formula, space group, method, result
intermetallic Mn4Pd4Pt5, "I4/m, no. 87", r²SCAN, Mn-site Vzz -1.66 ×10²¹ V/m²; quadrupole asymmetry parameter for manganese 0.13; absolute value of the nuclear quadrupole coupling constant of manganese 13.2 MHz; highest nuclear quadrupole resonance frequency of manganese 3.96 MHz; Pd-site Vzz 2.47 ×10²¹ V/m²; quadrupole asymmetry parameter for palladium 0.86
intermetallic SrPd2Al9, "I41/amd, no. 141", r²SCAN, Sr-site Vzz -0.79 ×10²¹ V/m²; quadrupole asymmetry parameter for strontium 0.00; absolute value of the nuclear quadrupole coupling constant of strontium 5.85 MHz; highest nuclear quadrupole resonance frequency of strontium 0.975 MHz; Pd-site Vzz 1.66 ×10²¹ V/m²; quadrupole asymmetry parameter for palladium 0.85
yttrium nickel zinc silicide Y2Ni3ZnSi4, "P-4m2, no. 115", r²SCAN, Y-site Vzz 3.94 ×10²¹ V/m²; quadrupole asymmetry parameter for yttrium 0.31; Zn-site Vzz -1.67 ×10²¹ V/m²; quadrupole asymmetry parameter for zinc 0.00; absolute value of the nuclear quadrupole coupling constant of zinc 4.91 MHz; highest nuclear quadrupole resonance frequency of zinc 1.47 MHz
Li2BeSiS4, I-4, r²SCAN, S-site Vzz 11.6 ×10²¹ V/m²; quadrupole asymmetry parameter for sulfur 0.44; absolute value of the nuclear quadrupole coupling constant of sulfur 19.4 MHz; highest nuclear quadrupole resonance frequency of sulfur 10.0 MHz
cesium potassium copper chloride CsKCuCl4, "P21/m, no. 11", r2SCAN+U+rVV10, Cs-site Vzz -0.74 ×10²¹ V/m²; quadrupole asymmetry parameter for cesium 0.50; absolute value of the nuclear quadrupole coupling constant of cesium 0.062 MHz; highest nuclear quadrupole resonance frequency of cesium 0.013 MHz; K-site Vzz 1.41 ×10²¹ V/m²; quadrupole asymmetry parameter for potassium 0.15
K2Se2S, Cmc21, r2SCAN+rVV10, Se-site Vzz 62.7 ×10²¹ V/m²; quadrupole asymmetry parameter for selenium 0.03; S-site Vzz -27.5 ×10²¹ V/m²; quadrupole asymmetry parameter for sulfur 0.44; absolute value of the nuclear quadrupole coupling constant of sulfur 46.1 MHz; highest nuclear quadrupole resonance frequency of sulfur 23.8 MHz
molybdenum gallium tin carbide Mo4GaSnC2, "P-6m2, no. 187", r²SCAN, Ga-site Vzz -11.7 ×10²¹ V/m²; quadrupole asymmetry parameter for gallium 0.00; absolute value of the nuclear quadrupole coupling constant of gallium 48.3 MHz; highest nuclear quadrupole resonance frequency of gallium 24.2 MHz; Sn-site Vzz -25.9 ×10²¹ V/m²; quadrupole asymmetry parameter for tin 0.00
CoO2F4, "P-1, no. 2", r2SCAN+U+rVV10, Co-site Vzz 14.0 ×10²¹ V/m²; quadrupole asymmetry parameter for cobalt 0.18; absolute value of the nuclear quadrupole coupling constant of cobalt 142 MHz; highest nuclear quadrupole resonance frequency of cobalt 30.4 MHz; O-site Vzz -12.5 ×10²¹ V/m²; quadrupole asymmetry parameter for oxygen 0.42